DFT results

Compound	Space group	Functional	Remark	Net moment [μB/formula unit]
AgZn2AlTe4	I-42m	r2SCAN+rVV10	-	0.00
V26HfC27	Fm-3m	r2SCAN	-	0.00
Hg27TeS26	F-43m	HSEsol	-	0.00
V2Nb2BaO11	R-3m	PBE+U	-	0.00
ZnMgO2	P3m1	r2SCAN	-	0.00
Fe3Ta2Ti	P4/mmm	PBEsol+SOC	-	1.72
Zn3Cu2O4	P-3m1	r2SCAN	the magnetic order is undecided	0.26
In2Co2Rh4BC	I4/mmm	PBEsol	another spin order may be lower	0.92